{"formula": "Mg2InWO6", "sg": "P1", "xc": "r2SCAN+U", "upper bound on the polarization switching barrier [meV per atom]": 92.3}